| Compound | Space group | System | Functional | Result |
|---|---|---|---|---|
| Ga2HNi6 | Fm-3m | - | r²SCAN | plasma frequency 3.22 eV; rms Fermi velocity 2.37 ×10⁵ m/s; resistivity times mean free path 13.6 ×10⁻¹⁶ Ω m²; spin polarisation of current -7 % |
| Ba2(O2)F6 | P-1 | - | r²SCAN | hole mass (at 26° from the normal to the ac plane) 2.6 m_e; hole mass (at 18° from [1−1−1]) 42 m_e |
| InNi2O6Sb | R3 | gap: HSE06, wavelength: 589, thickness: 500 | r2SCAN+U with independent particles and HSE06's gap, at long wavelengths | long-wave refractive index by independent particles 2.034; long-wave birefringence by independent particles 0.026 |
| MnSb2(111) surface | Pa-3 | 7.5 Å film | vdW-DF-cx | net magnetic moment 1.01 μB/atom |